Calculated properties

HSE06+SOC run on ZrCaO₃ (Cmcm, orthorhombic), electrons in the conduction band finished: Seebeck coefficient at 600 K (doping 1e+18 per cm³) = -556 μV/K, Seebeck coefficient at 600 K (doping 1e+19 per cm³) = -359 μV/K, Seebeck coefficient at 600 K (doping 1e+20 per cm³) = -175 μV/K, Seebeck coefficient at 600 K (doping 1e+21 per cm³) = -68 μV/K
r2SCAN+SOC run on tetragonal WSi₂ (I4/mmm, tetragonal), mobile holes (h⁺) (remark: The undoped crystal's own electrons and holes change the coefficient by 10 μV/K or more up to 10²⁰ per cm³ at 300 K, up to 10²¹ at 600 K and up to 10²¹ at 900 K, and the second set's often at heavier doping and lower temperature too. Those values, of which some even have their sign reversed, hang on the overlap, and on giving electrons and holes the same relaxation time. HSE06 gives these bands no gap) finished: Seebeck coefficient at 600 K (doping 1e+18 per cm³) = -1 μV/K, Seebeck coefficient at 600 K (doping 1e+19 per cm³) = -1 μV/K, Seebeck coefficient at 600 K (doping 1e+20 per cm³) = -1 μV/K, Seebeck coefficient at 600 K (doping 1e+21 per cm³) = 6 μV/K
r2SCAN+SOC run on ScBa₃Te₅ (P6₃/mcm, hexagonal), electrons in the conduction band (remark: The undoped crystal's own electrons and holes change the coefficient by 10 μV/K or more up to 10²¹ per cm³ at 300 K, up to 10²¹ at 600 K and up to 10²¹ at 900 K, and the second set's often at heavier doping and lower temperature too. Those values, of which some even have their sign reversed, hang on the overlap, and on giving electrons and holes the same relaxation time. r2SCAN can close a real gap. HSE06 gives these bands no gap) finished: Seebeck coefficient at 600 K (doping 1e+18 per cm³) = 0 μV/K, Seebeck coefficient at 600 K (doping 1e+19 per cm³) = 0 μV/K, Seebeck coefficient at 600 K (doping 1e+20 per cm³) = 1 μV/K, Seebeck coefficient at 600 K (doping 1e+21 per cm³) = 24 μV/K
r2SCAN+SOC run on BN (Fmm2), electrons finished: Seebeck coefficient at 600 K (doping 1e+18 per cm³) = -540 μV/K, Seebeck coefficient at 600 K (doping 1e+19 per cm³) = -344 μV/K, Seebeck coefficient at 600 K (doping 1e+20 per cm³) = -161 μV/K, Seebeck coefficient at 600 K (doping 1e+21 per cm³) = -48 μV/K
HSE06+SOC run on BiCuPtS3 (P212121), electrons finished: Seebeck coefficient at 600 K (doping 1e+18 per cm³) = -573 μV/K, Seebeck coefficient at 600 K (doping 1e+19 per cm³) = -377 μV/K, Seebeck coefficient at 600 K (doping 1e+20 per cm³) = -199 μV/K, Seebeck coefficient at 600 K (doping 1e+21 per cm³) = -93 μV/K
HSE06+SOC run on Ti₂CaO₅ (Pbam, orthorhombic), electrons in the conduction band finished: Seebeck coefficient at 600 K (doping 1e+18 per cm³) = -744 μV/K, Seebeck coefficient at 600 K (doping 1e+19 per cm³) = -546 μV/K, Seebeck coefficient at 600 K (doping 1e+20 per cm³) = -348 μV/K, Seebeck coefficient at 600 K (doping 1e+21 per cm³) = -156 μV/K
HSE06+SOC run on BaPt4As6 (C2/c), electrons finished: Seebeck coefficient at 600 K (doping 1e+18 per cm³) = -490 μV/K, Seebeck coefficient at 600 K (doping 1e+19 per cm³) = -301 μV/K, Seebeck coefficient at 600 K (doping 1e+20 per cm³) = -129 μV/K, Seebeck coefficient at 600 K (doping 1e+21 per cm³) = -44 μV/K
r2SCAN+SOC run on Ga₄HgAs₄S (R3m, rhombohedral), electrons in the conduction band (remark: The undoped crystal's own electrons and holes change the coefficient by 10 μV/K or more up to 10¹⁸ per cm³ at 900 K, and the second set's often at heavier doping and lower temperature too. Those values hang on the gap, and on giving electrons and holes the same relaxation time. r2SCAN usually makes a gap too narrow. HSE06 gives these bands a gap of 1.01 eV) finished: Seebeck coefficient at 600 K (doping 1e+18 per cm³) = -226 μV/K, Seebeck coefficient at 600 K (doping 1e+19 per cm³) = -87 μV/K
r2SCAN+SOC run on C4H9NaO7 (P-1), holes (remark: The holes are so heavy that they may hop rather than move in bands, which the calculation assumes) finished: Seebeck coefficient at 600 K (doping 1e+18 per cm³) = 848 μV/K, Seebeck coefficient at 600 K (doping 1e+19 per cm³) = 650 μV/K, Seebeck coefficient at 600 K (doping 1e+20 per cm³) = 452 μV/K, Seebeck coefficient at 600 K (doping 1e+21 per cm³) = 254 μV/K
HSE06+SOC run on Th₃N₄ (R-3m, rhombohedral), mobile holes (h⁺) finished: Seebeck coefficient at 600 K (doping 1e+18 per cm³) = 686 μV/K, Seebeck coefficient at 600 K (doping 1e+19 per cm³) = 488 μV/K, Seebeck coefficient at 600 K (doping 1e+20 per cm³) = 290 μV/K, Seebeck coefficient at 600 K (doping 1e+21 per cm³) = 99 μV/K
HSE06+SOC run on AlTlSiO₄ (Pnma, orthorhombic), electrons in the conduction band finished: Seebeck coefficient at 600 K (doping 1e+18 per cm³) = -507 μV/K, Seebeck coefficient at 600 K (doping 1e+19 per cm³) = -311 μV/K, Seebeck coefficient at 600 K (doping 1e+20 per cm³) = -134 μV/K
r2SCAN+SOC run on ZrSe₅ (Cmcm, orthorhombic), electrons in the conduction band (remark: The undoped crystal's own electrons and holes change the coefficient by 10 μV/K or more up to 10¹⁸ per cm³ at 300 K, up to 10¹⁹ at 600 K and up to 10²⁰ at 900 K, and the second set's often at heavier doping and lower temperature too. Those values hang on the gap, and on giving electrons and holes the same relaxation time. r2SCAN usually makes a gap too narrow. HSE06 gives these bands a gap of 0.19 eV) finished: Seebeck coefficient at 600 K (doping 1e+18 per cm³) = -44 μV/K, Seebeck coefficient at 600 K (doping 1e+19 per cm³) = -144 μV/K, Seebeck coefficient at 600 K (doping 1e+20 per cm³) = -143 μV/K, Seebeck coefficient at 600 K (doping 1e+21 per cm³) = -35 μV/K
HSE06+SOC run on K₂SiP₂ (Ibam, orthorhombic), mobile holes (h⁺) finished: Seebeck coefficient at 600 K (doping 1e+18 per cm³) = 668 μV/K, Seebeck coefficient at 600 K (doping 1e+19 per cm³) = 470 μV/K, Seebeck coefficient at 600 K (doping 1e+20 per cm³) = 276 μV/K, Seebeck coefficient at 600 K (doping 1e+21 per cm³) = 98 μV/K
r2SCAN+SOC run on TiMgN₂ (Pnma, orthorhombic), mobile holes (h⁺) (remark: The undoped crystal's own electrons and holes change the coefficient by 10 μV/K or more up to 10¹⁸ per cm³ at 900 K, and the second set's often at heavier doping and lower temperature too. Those values hang on the gap, and on giving electrons and holes the same relaxation time. r2SCAN usually makes a gap too narrow. HSE06 gives these bands a gap of 1.65 eV) finished: Seebeck coefficient at 600 K (doping 1e+18 per cm³) = 492 μV/K, Seebeck coefficient at 600 K (doping 1e+19 per cm³) = 297 μV/K, Seebeck coefficient at 600 K (doping 1e+20 per cm³) = 125 μV/K
r2SCAN+SOC run on beta-MgCl₂ (P-3m1, trigonal), electrons in the conduction band finished: Seebeck coefficient at 600 K (doping 1e+18 per cm³) = -461 μV/K, Seebeck coefficient at 600 K (doping 1e+19 per cm³) = -266 μV/K, Seebeck coefficient at 600 K (doping 1e+20 per cm³) = -102 μV/K
r2SCAN+SOC run on Cd₂SeS (P3m1, trigonal), electrons in the conduction band finished: Seebeck coefficient at 600 K (doping 1e+18 per cm³) = -329 μV/K, Seebeck coefficient at 600 K (doping 1e+19 per cm³) = -151 μV/K, Seebeck coefficient at 600 K (doping 1e+20 per cm³) = -48 μV/K
r2SCAN+SOC run on Si₃As₄ (P-43m, cubic), mobile holes (h⁺) (remark: The undoped crystal's own electrons and holes change the coefficient by 10 μV/K or more up to 10¹⁸ per cm³ at 600 K and up to 10¹⁹ at 900 K, and the second set's often at heavier doping and lower temperature too. Those values hang on the gap, and on giving electrons and holes the same relaxation time. r2SCAN usually makes a gap too narrow. HSE06 gives these bands a gap of 0.92 eV) finished: Seebeck coefficient at 600 K (doping 1e+18 per cm³) = 634 μV/K, Seebeck coefficient at 600 K (doping 1e+19 per cm³) = 509 μV/K, Seebeck coefficient at 600 K (doping 1e+20 per cm³) = 314 μV/K, Seebeck coefficient at 600 K (doping 1e+21 per cm³) = 135 μV/K
r2SCAN+SOC run on 2H-WTe₂, electrons in the conduction band (remark: The undoped crystal's own electrons and holes change the coefficient by 10 μV/K or more up to 10¹⁹ per cm³ at 900 K, and the second set's often at heavier doping and lower temperature too. Those values hang on the gap, and on giving electrons and holes the same relaxation time. r2SCAN usually makes a gap too narrow. HSE06 gives these bands a gap of 0.98 eV) finished: Seebeck coefficient at 600 K (doping 1e+18 per cm³) = -677 μV/K, Seebeck coefficient at 600 K (doping 1e+19 per cm³) = -485 μV/K, Seebeck coefficient at 600 K (doping 1e+20 per cm³) = -290 μV/K, Seebeck coefficient at 600 K (doping 1e+21 per cm³) = -113 μV/K
r2SCAN+SOC run on wolframite NbInO₄, mobile holes (h⁺) finished: Seebeck coefficient at 600 K (doping 1e+18 per cm³) = 818 μV/K, Seebeck coefficient at 600 K (doping 1e+19 per cm³) = 619 μV/K, Seebeck coefficient at 600 K (doping 1e+20 per cm³) = 422 μV/K, Seebeck coefficient at 600 K (doping 1e+21 per cm³) = 232 μV/K
HSE06+SOC run on Bi₂SiO₅ (Cmc2₁, orthorhombic), electrons in the conduction band finished: Seebeck coefficient at 600 K (doping 1e+18 per cm³) = -566 μV/K, Seebeck coefficient at 600 K (doping 1e+19 per cm³) = -368 μV/K, Seebeck coefficient at 600 K (doping 1e+20 per cm³) = -178 μV/K, Seebeck coefficient at 600 K (doping 1e+21 per cm³) = -34 μV/K
HSE06 run on HoP (Fm-3m, cubic), mobile holes (h⁺) finished: Seebeck coefficient at 600 K (doping 1e+18 per cm³) = -10 μV/K, Seebeck coefficient at 600 K (doping 1e+19 per cm³) = -9 μV/K, Seebeck coefficient at 600 K (doping 1e+20 per cm³) = -6 μV/K, Seebeck coefficient at 600 K (doping 1e+21 per cm³) = 29 μV/K
r2SCAN+SOC run on TiY₄O₄Se₄ (C2/m, monoclinic), electrons in the conduction band (remark: The undoped crystal's own electrons and holes change the coefficient by 10 μV/K or more up to 10¹⁸ per cm³ at 600 K and up to 10¹⁹ at 900 K, and the second set's often at heavier doping and lower temperature too. Those values hang on the gap, and on giving electrons and holes the same relaxation time. r2SCAN usually makes a gap too narrow. HSE06 gives these bands a gap of 1.18 eV) finished: Seebeck coefficient at 600 K (doping 1e+18 per cm³) = -481 μV/K, Seebeck coefficient at 600 K (doping 1e+19 per cm³) = -424 μV/K, Seebeck coefficient at 600 K (doping 1e+20 per cm³) = -229 μV/K, Seebeck coefficient at 600 K (doping 1e+21 per cm³) = -25 μV/K
r2SCAN+SOC run on GaKH₄ (Pnma, orthorhombic), mobile holes (h⁺) finished: Seebeck coefficient at 600 K (doping 1e+18 per cm³) = 771 μV/K, Seebeck coefficient at 600 K (doping 1e+19 per cm³) = 573 μV/K, Seebeck coefficient at 600 K (doping 1e+20 per cm³) = 376 μV/K, Seebeck coefficient at 600 K (doping 1e+21 per cm³) = 187 μV/K
r2SCAN+SOC run on GaSe (P-6m2), holes finished: Seebeck coefficient at 600 K (doping 1e+18 per cm³) = 525 μV/K, Seebeck coefficient at 600 K (doping 1e+19 per cm³) = 328 μV/K, Seebeck coefficient at 600 K (doping 1e+20 per cm³) = 149 μV/K
HSE06+SOC run on AlPO₄ (I-4, tetragonal), electrons in the conduction band finished: Seebeck coefficient at 600 K (doping 1e+18 per cm³) = -509 μV/K, Seebeck coefficient at 600 K (doping 1e+19 per cm³) = -313 μV/K, Seebeck coefficient at 600 K (doping 1e+20 per cm³) = -135 μV/K
r2SCAN+SOC run on YAgOTe (P4/nmm), electrons finished: Seebeck coefficient at 600 K (doping 1e+18 per cm³) = -731 μV/K, Seebeck coefficient at 600 K (doping 1e+19 per cm³) = -533 μV/K, Seebeck coefficient at 600 K (doping 1e+20 per cm³) = -339 μV/K, Seebeck coefficient at 600 K (doping 1e+21 per cm³) = -159 μV/K
HSE06+SOC run on SrAl2Si2O8 (C2/c), electrons finished: Seebeck coefficient at 600 K (doping 1e+18 per cm³) = -485 μV/K, Seebeck coefficient at 600 K (doping 1e+19 per cm³) = -290 μV/K, Seebeck coefficient at 600 K (doping 1e+20 per cm³) = -118 μV/K
r2SCAN+SOC run on Ag₂GeS₃ (Cmc2₁, orthorhombic), electrons in the conduction band finished: Seebeck coefficient at 600 K (doping 1e+18 per cm³) = -374 μV/K, Seebeck coefficient at 600 K (doping 1e+19 per cm³) = -189 μV/K, Seebeck coefficient at 600 K (doping 1e+20 per cm³) = -63 μV/K
r2SCAN+SOC run on Zn2SnS4 (I-42m), electrons finished: Seebeck coefficient at 600 K (doping 1e+18 per cm³) = -427 μV/K, Seebeck coefficient at 600 K (doping 1e+19 per cm³) = -236 μV/K, Seebeck coefficient at 600 K (doping 1e+20 per cm³) = -92 μV/K, Seebeck coefficient at 600 K (doping 1e+21 per cm³) = -72 μV/K
r2SCAN+SOC run on Bi₂ErO₄Br (P4/mmm, tetragonal), mobile holes (h⁺) finished: Seebeck coefficient at 600 K (doping 1e+18 per cm³) = 688 μV/K, Seebeck coefficient at 600 K (doping 1e+19 per cm³) = 490 μV/K, Seebeck coefficient at 600 K (doping 1e+20 per cm³) = 296 μV/K, Seebeck coefficient at 600 K (doping 1e+21 per cm³) = 133 μV/K
r2SCAN+SOC run on In₂BaO₄ (Pnma, orthorhombic), electrons in the conduction band finished: Seebeck coefficient at 600 K (doping 1e+18 per cm³) = -420 μV/K, Seebeck coefficient at 600 K (doping 1e+19 per cm³) = -229 μV/K, Seebeck coefficient at 600 K (doping 1e+20 per cm³) = -84 μV/K
r2SCAN+SOC run on GaRbH₂AsO₄F₃ (C2/c, monoclinic), electrons in the conduction band finished: Seebeck coefficient at 600 K (doping 1e+18 per cm³) = -507 μV/K, Seebeck coefficient at 600 K (doping 1e+19 per cm³) = -311 μV/K, Seebeck coefficient at 600 K (doping 1e+20 per cm³) = -134 μV/K